hexagonal Th₆RuTe₂ (space group P6̄2m) by r2SCAN+rVV10 => unit-cell volume 256.2 Å³, number of formula units Z 1
cubic ZnGa₂ (space group Fm3̄m) by WC => cell volume 213.3 Å³, number of atoms in the cell 12, volume per atom 17.78 Å³
beta-PbO2 (space group P42/mnm) by MACE-MPA-0 (machine-learned potential) => unit cell volume 89.19 Å³, number of atoms in the cell 6
trigonal Ta₈W (space group P3̄1m) by r2SCAN+rVV10 => unit cell volume 158.5 Å³, number of atoms in the cell 9
rhombohedral In₄GaAs₄Sb (space group R3m) by r2SCAN => unit cell volume (hexagonal axes) 859.9 Å³, number of formula units Z 3
tetragonal In₂CdF₄ (space group I4/mmm) by r2SCAN+rVV10 => volume of the unit cell (14 atoms) 226.3 Å³
trigonal Au₁₈Al₁₇PS₃₆ (space group P3̄m1) by B3LYP => unit cell volume (72 atoms) 1471 Å³
AgCNS (space group R3m) by rev-vdW-DF2 => unit cell volume (hexagonal axes, 12 atoms) 270.9 Å³, volume per atom 22.58 Å³
rhombohedral MgTiN₂ (space group R3̄m) by PBEsol => volume of the unit cell (hexagonal axes, Z = 3) 116.1 Å³
hexagonal LaMgGeH (space group P6̄m2) by PBE => conventional cell volume (Z = 1) 76.04 Å³
NbReS3Se (space group P3m1) by SCAN+rVV10 (remark: doubtful: the cell isn't fully relaxed) => unit-cell volume (6 atoms) 114.1 Å³, volume per atom 19.01 Å³
rhombohedral BaSrZr₂O₆ (space group R3m) by LDA => cell volume V (hexagonal axes) 422.7 Å³, number of formula units Z 3
rhombohedral BS by PET-MAD-S 1.6+D3(BJ) (machine-learned potential) => unit-cell volume (hexagonal axes) 161.9 Å³, number of atoms in the cell 12
hexagonal V₂MoS₆ (space group P6̄m2) by rev-vdW-DF2 => cell volume 159.8 Å³, number of atoms in the cell 9, volume per atom 17.76 Å³
orthorhombic Hf₂ZrPt₃Ni₃Zn₃ (space group Imm2) by r2SCAN+rVV10 => unit cell volume 359.5 Å³, number of atoms in the cell 24
monoclinic KAuCl₄ (space group C2/c) by MACE-MPA-0 (machine-learned potential) => cell volume V 734.3 Å³, number of formula units Z 4